Simulation summary

Task: estimate the r²SCAN result for CaNb2Ir2 (I4/mmm).
Answer: calculated band gap 0.00 eV

Q: What does r²SCAN give for BiAu6Sc (P4/mmm, #123)?
A: The calculated band gap is 0.00 eV.

Task: estimate the r²SCAN result for YZn3 (Cmcm).
Answer: calculated band gap 0.00 eV

Task: estimate the HSE06 result for HgSi29N40 (Pm).
Answer: calculated band gap 1.06 eV

Task: estimate the r2SCAN0 result for wurtzite InN (P63mc).
Answer: calculated band gap 1.57 eV
Experiment gives it a band gap of 0.67 eV (direct).

Q: What does r2SCAN+rVV10 give for C13H16O3Si (Cc, #9)?
A: The calculated band gap is 3.13 eV.

Task: estimate the HSE06 result for PbThMo10Re2Se6S10 (P-1).
Answer: calculated band gap 1.52 eV

Q: What does SCAN+rVV10 give for Cd3HgS3Te (P3m1)?
A: The calculated band gap is 0.00 eV.

Q: What does B1WC give for Zn2MgS3 (I-4m2, #119) (under 2 GPa pressure)?
A: The calculated band gap is 3.60 eV.

Task: estimate the HSE06 result for NbTaO5 (P21/c, #14).
Answer: calculated band gap 4.09 eV

Task: estimate the r2SCANh result for Mo2WO8 (P-3m1, #164).
Answer: calculated band gap 0.00 eV

Task: estimate the r2SCAN+rVV10 result for ZnSbCl7 (C2/m, #12).
Answer: calculated band gap 2.10 eV

Task: estimate the evGW0 result for bismite (Bi2O3) (geometry: r2SCAN).
Answer: calculated band gap 3.67 eV
As measured, Bi2O3 (P21/c) has a band gap of 2.8 eV (approximate).

Q: What does HSE06+D3 give for LuBr3 (P63/m, #176)?
A: The calculated band gap is 4.59 eV.

Q: What does HSE06 give for Fr2NaScCl6 (Fm-3m)?
A: The calculated band gap is 5.56 eV.

Task: estimate the HSE06 result for TbBS3 (Pna21) (remark: 4f levels left out).
Answer: calculated band gap 3.31 eV

Task: estimate the HSE06 result for ZnBaGeO4 (P63, #173).
Answer: calculated band gap 4.81 eV

Q: What does an optimally tuned hybrid with spin-orbit coupling give for SnBeP2 (I-42d, #122)?
A: The calculated band gap is 1.63 eV.

Task: estimate the TPSS result for Pb2GeSi2 (R-3m, #166).
Answer: calculated band gap 0.00 eV

Q: What does HSE06 give for HfSiCSn (P3m1, #156) (constrained to the GeSiCSn lattice)?
A: The calculated band gap is 0.00 eV.

Q: What does r²SCAN give for Cd2IrSr (Cm, #8)?
A: The calculated band gap is 0.00 eV.

Q: What does PBEsol give for HfNi4Zn (F-43m)?
A: The calculated band gap is 0.00 eV.

Task: estimate the r2SCAN+rVV10 result for ScGe2SbTe5 (P3m1) (+2% biaxial strain in the (0001) plane).
Answer: calculated band gap 0.39 eV

Q: What does r2SCAN+rVV10 give for NdHoGeCl2 (P3m1) (remark: 4f levels left out)?
A: The calculated band gap is 0.20 eV.

Q: What does HSE06 give for niggliite (SnPt) (strained +3.6% in shear between [11-20] and [1-100])?
A: The calculated band gap is 0.00 eV.
Experiment gives unstrained SnPt (B8_1, P63/mmc) a band gap of 0 eV (a metal, no gap).

Q: What does r²SCAN give for In2Pd4Zr3 (P-3m1, #164)?
A: The calculated band gap is 0.00 eV.

Q: What does r²SCAN give for TaNbAs2P2 (Pm)?
A: The calculated band gap is 0.00 eV.

Q: What does HSE06 give for the (10-10) face of InCu5 (P-62m, #189) (slab thickness = 11.9 Å)?
A: The calculated band gap is 0.00 eV.

Task: estimate the r2SCAN+SOC result for TiNbCu3Al (Amm2).
Answer: calculated band gap 0.00 eV

Task: estimate the HSE06 result for PbLi2Rb3Cl9 (P-3m1, #164).
Answer: calculated band gap 1.48 eV

Task: estimate the WC result for the (100) face of Al2Ga2Ca (P4/nmm, #129) (slab thickness = 8.6 Å).
Answer: calculated band gap 0.00 eV

Q: What does HSE06 give for PaLi5O5 (C2/m, #12)?
A: The calculated band gap is 4.99 eV.